Simulation summary

Formula & Symmetry & Method & Result \\
\hline
MgHg2Zn3S6 & P3m1 & GGA-PBEsol & unit cell volume (12 atoms) 260.4 Å³ \\
La$_5$Rh$_2$Pd$_2$ & Cmce & r²SCAN & cell volume V (Z = 4) 935.3 Å³ \\
Ca$_8$La$_8$Mn$_7$Fe$_8$RhO$_{48}$ & P1 & r2SCAN+U & cell volume V (Z = 1) 910.4 Å³; volume per atom 11.38 Å³ \\
zinc metasilicate & R3m & MACE-MPA-0+D3(BJ) (machine-learned potential) & unit cell volume (hexagonal axes) 156.0 Å³; number of atoms in the cell 15 \\
Y$_2$TeO$_6$ & P321 & r²SCAN & cell volume V (27 atoms) 369.1 Å³; volume per atom 13.67 Å³ \\
Hf$_2$ZnN & Cmcm & MACE-MPA-0 (machine-learned potential) & conventional cell volume (Z = 4) 249.3 Å³ \\
MgCd$_4$Te$_2$S$_3$ & Cm & BEEF-vdW & cell volume (20 atoms) 597.0 Å³ \\
YCu3 & Cmcm & r²SCAN & unit cell volume 255.5 Å³; number of atoms in the cell 16 \\
rhodium metal & - & BEEF-vdW & cell volume V (4 atoms) 57.20 Å³ \\
NiPtF$_6$ & R-3 & HSEsol & unit-cell volume (hexagonal axes) 286.4 Å³; number of atoms in the cell 24 \\
CaAgO$_2$ & P4/mmm & r²SCAN & unit-cell volume (Z = 1) 53.62 Å³ \\
Ga$_2$InAs$_2$Sb & I-4m2 & GGA-PBEsol & cell volume V (Z = 2) 317.6 Å³; volume per atom 26.47 Å³ \\
In$_5$AlP$_4$As$_2$ & P3m1 & r²SCAN & cell volume (12 atoms) 308.4 Å³ \\
Ga$_{15}$RuON$_{15}$ & Cm & r²SCAN & cell volume 741.8 Å³; number of formula units Z 2 \\
thallium indium disulfide-III & P6$_3$/mmc & r2SCAN+rVV10 & volume of the conventional unit cell (8 atoms) 189.8 Å³; volume per atom 23.73 Å³ \\
FeCl$_2$·2H$_2$O & Cm & r2SCAN+U+rVV10 & unit cell volume 479.2 Å³; number of atoms in the cell 36 \\
Mg$_5$TiGa$_2$ & C222 & MACE-MPA-0 (machine-learned potential) & cell volume (Z = 2) 313.5 Å³ \\
Rb$_3$CrF$_7$ & P4/mbm & PBE+U & volume of the unit cell (Z = 2) 408.8 Å³ \\
Eu(OH)$_2$Br & P2$_1$/m & r2SCAN+rVV10 & cell volume 154.3 Å³; number of formula units Z 2 \\
cadmium silicon phosphide & Pna2$_1$ & GGA-PBEsol & conventional cell volume (Z = 4) 335.3 Å³; volume per atom 20.96 Å³ \\
Sr$_2$Au$_2$CoO$_2$S$_2$ & I4/mmm & r²SCAN & volume of the conventional unit cell (Z = 2) 305.7 Å³ \\
α-germanium monotelluride & - & GGA-PBE & cell volume (hexagonal axes) 167.4 Å³; number of formula units Z 3; volume per atom 27.91 Å³ \\
beta-bismuth(III) arsenate & - & DFT-LDA & unit cell volume (24 atoms) 293.5 Å³ \\
Li$_3$CeTe$_3$ & R-3 & r2SCAN+rVV10 & cell volume (hexagonal axes, 42 atoms) 1218 Å³ \\